First-principles data

At the r²SCAN level, amorphous Co55Si19B16Ta10 (remark: a learned potential made the glass) shows a mass per unit volume of 8.942 g cm⁻³ and a formation energy of -0.165 eV atom⁻¹.
According to r²SCAN, Fe₇₃Mo₅B₂₂ metallic glass (remark: a learned potential made the glass) has a volumetric mass density of 7.47 g cm⁻³.
At the r²SCAN level, monoclinic BiOTe₂ in C2 shows a crystal density of 7.47 g cm⁻³, a decomposition energy (negative if stable) of 83 meV per atom and a cohesive energy of 2.94 eV atom⁻¹.
According to r2SCAN+rVV10, rhombohedral cesium iodate (CsIO₃) in R3m has a crystal density of 5.18 g cm⁻³, a decomposition energy (negative if stable) of -89 meV per atom and a cohesive energy of 3.25 eV atom⁻¹. When CsIO3 (phase not stated) is measured, the density is 4.934 g/cm³ (293 K).
According to r2SCAN+rVV10, rhombohedral FeCo₆ in R3̄ has a crystal density of 8.99 g cm⁻³, a cohesive energy of 4.96 eV atom⁻¹ and an electronic DOS g(EF) of 0.72 per eV per atom.
According to r²SCAN, orthorhombic Ca₆MgNiPt in Immm has a crystal density of 3.23 g cm⁻³, a decomposition energy (negative if stable) of 35 meV per atom, a cohesive energy of 3.03 eV atom⁻¹ and an electronic DOS g(EF) of 0.72 per eV per atom.
According to r2SCAN+rVV10, amorphous Ge17Te83 (remark: a learned potential made the glass) has a volumetric mass density of 5.49 g cm⁻³.
According to r²SCAN, Fe₇₅P₂₅ metallic glass (at.%) (remark: a learned potential made the glass) has a mass per unit volume of 7.026 g cm⁻³, an average number of nearest neighbors per atom of 12.065, an average bond distance of 2.551 Å and a formation energy of -0.150 eV atom⁻¹.
According to r2SCAN+rVV10, amorphous Ga38Bi36Te26 oxide (remark: a learned potential made the glass) has a volumetric mass density of 6.60 g cm⁻³.
According to r²SCAN, CdHgSe2 in Cm has a crystal density of 6.691 g cm⁻³, a ⟨dNN⟩ of 2.661 Å, an a-axis lattice constant of 16.09 Å, a b lattice parameter of 4.361 Å, a c-axis length of 7.529 Å and an angle β between the conventional lattice vectors a and c of 117.8 °.
At the r2SCAN+rVV10 level, chalcopyrite cadmium silicon arsenide in I4̄2d shows a crystal density of 5.09 g cm⁻³, a decomposition energy (negative if stable) of -49 meV per atom and a cohesive energy of 3.26 eV atom⁻¹. When it is measured, the density is 5.117 g/cm³ (chalcopyrite, X-ray).
According to r2SCAN+rVV10, a-As₂₄S₇₆ (remark: a learned potential made the glass) has a mass per unit volume of 2.664 g cm⁻³, a Young's modulus (Y) of 12.625 GPa, an average number of nearest neighbors per atom of 2.233, an average bond distance of 2.201 Å and a formation energy of 0.002 eV atom⁻¹.
According to r²SCAN, tetragonal Ti₂MnFeRuCu in P4mm has a crystal density of 7.58 g cm⁻³, a decomposition energy (negative if stable) of 44 meV per atom, a cohesive energy of 4.93 eV atom⁻¹ and an electronic DOS g(EF) of 0.43 per eV per atom.
At the GGA-PBEsol level, Mn7Ni3 in C2/m (remark: not the ground state; doubtful) shows a crystal density of 8.822 g cm⁻³, a ⟨dNN⟩ of 2.447 Å, an a-axis lattice constant of 12.56 Å, a b lattice parameter of 3.476 Å, a c-axis length of 4.925 Å and an angle β between the conventional lattice vectors a and c of 101.1 °.
According to HSE, rhombohedral Sr₁₆Al₈Ta₃Nb₅O₄₈ in R3̄m has a crystal density of 6.00 g cm⁻³ and a decomposition energy (negative if stable) of 0 meV per atom.
At the r2SCAN+U level, tetragonal CrSnAsO₆ in P4₂nm shows a crystal density of 6.10 g cm⁻³ and a decomposition energy (negative if stable) of 28 meV per atom.